First-principles data

compound; symmetry; system; method; remark; result
LiInSi2O6; C2/c; at 300 K; DFT-r2SCAN; -; "frequency below which heat is carried in 100 nm grains (50%) 93 cm-1; frequency below which heat is carried in 100 nm grains (90%) 284 cm-1"
Cu1 S5 Sb1 Sr2; Cmc2_1, no. 36; -; DFT-r2SCAN; -; "electron mass (along a) 0.55 m_e; electron mass (along c) 0.77 m_e; electron mass (along b) 4.8 m_e"
CuAlTe2; I-42d; (101) surface; DFT-r2SCAN; -; surface energy 0.43 J/m²
F6 Li2 Zr1; C2/c, no. 15; -; DFT-HSE06; -; "electronic permittivity 2.33; refractive index 1.53; birefringence 0.044; reflectance below the gap 0.043; electronic polarisability 6.71 Å³ per formula unit"
Rb2Ba2IrO6; C2/m; -; r2SCAN+SOC; -; "magnetic anisotropy constant 2.08 MJ/m³; magnetic anisotropy energy 2.9 meV per magnetic atom"
Ga2 Pd1 Sc1; Cmcm, no. 63; (001) slab, Ga termination above ScPd; DFT-r2SCAN; -; work function 4.17 eV
Fe1 Pt1 Zr4; P4/mcc, no. 124; -; DFT-r2SCAN; -; density 8.63 g/cm³
Cl5 Rb1 Zr1; C2/c, no. 15; -; r2SCAN+rVV10; -; "nearest neighbours (Zr–Cl) 2.41 Å; nearest neighbours (Rb–Cl) 3.25 Å"
AgZn2GaSe4; I-42m; -; DFT-r2SCAN; -; static permittivity 10.0
Ga12 La4 Pd1; Im-3m, no. 229; -; DFT-r2SCAN; -; "colour CIELAB (L*) 87; colour CIELAB (a*) -3; colour CIELAB (b*) 4; colour CIELAB (C*) 5"
Ba1 Bi1 Pt1; P6_3/mmc, no. 194; -; r2SCAN+rVV10; -; net moment 0.09 μB per atom
alpha-Fe6Ga5; -; (11-1) slab, a half-occupied layer of Ga termination above Fe, Ga, Fe, Ga, Fe, 2 Ga and Fe and, on the other side, a half-occupied layer of Ga termination above Fe, Fe, Fe, Fe, 2 Ga, Fe, 2 Ga, Fe, Fe, Fe, Fe, 2 Ga and Fe; DFT-r2SCAN; -; "mean surface energy 1.71 J/m²; mean tensile surface stress averaged over directions 0.9 N/m"
Ba4 Bi1 In1; C2/c, no. 15; -; DFT-r2SCAN; -; energy of formation -0.68 eV per atom
Al2 Ga1 N3; Cc, no. 9; n-type carriers; HSE06+SOC; -; "Seebeck coefficient at 600 K (doping 1e+18 per cm³) -564 μV/K; Seebeck coefficient at 600 K (doping 1e+19 per cm³) -368 μV/K; Seebeck coefficient at 600 K (doping 1e+20 per cm³) -185 μV/K; Seebeck coefficient at 600 K (doping 1e+21 per cm³) -57 μV/K"
Ba3SnP3; Pnma; -; r2SCAN+rVV10; -; "field gradient Vzz (Sn) -9.98 ×10²¹ V/m²; field gradient's asymmetry (Sn) 0.37"
Bi5Al2O12; C2/m; -; DFT-HSE06; -; theoretical gap of one spin 1.99 eV
Fm-3m NbN(100) on Pnma PrScO3(100); -; -; r2SCAN+rVV10; -; "shortest distance across 2.05 Å; interface dipole 0.168 eV"
CaLa2S2F4; I4/mmm; electrons; r2SCAN+SOC; -; "Seebeck coefficient at 600 K (doping 1e+18 per cm³) -542 μV/K; Seebeck coefficient at 600 K (doping 1e+19 per cm³) -345 μV/K; Seebeck coefficient at 600 K (doping 1e+20 per cm³) -158 μV/K"
α2-Ti3Al; -; (10-11) slab, t_film = 6.7 Å; DFT-r2SCAN; -; "mean distance to the nearest neighbour 2.726 Å; distance between the film's outermost nuclei 6.046 Å; shortest distance between two atoms 2.694 Å"
ZrSi3C4; P-4m2; -; SevenNet-0 (machine-learned potential); doubtful: the cell is unstable against strain in DFT; "elastic constant C44 57.26 GPa; Poisson's ratio (Hill average) 0.346; longitudinal speed of sound in a polycrystal 8.533 km/s; transverse speed of sound in a polycrystal 4.144 km/s; elastic Debye temperature 608.2 K"
Ac1 Na2 Se4 Y1; P2/m, no. 10; neutral Se monovacancy (VSe) (next to 2 Ac, 3 Na and 1 Y), supercell of 32 atoms; r2SCAN0; -; "theoretical widest gap near the Fermi level 2.058 eV; theoretical gap between filled and empty levels 1.380 eV; net spin moment of the cell 0.000 μB; largest spin moment on one atom 0.137 μB"
S2 Sn1 Te2 W1; Cm, no. 8; Sb dopant on a Te site (SbTe) (9-fold site), 1/12 substitution; BEEF-vdW; doubtful: it includes the strain energy of another functional's geometry; substitution energy -0.11 eV
B6 Na2 O11 Zn1; C2/c, no. 15; -; DFT-r2SCAN; -; "energy above hull 8 meV/atom; cohesive energy 6.07 eV/atom; density 2.79 g/cm³"
Br1 Cs1 F2; R-3m, no. 166; +0.75% equibiaxial strain in (0001); vdW-DF-C09; -; volume 22.6 Å³ per atom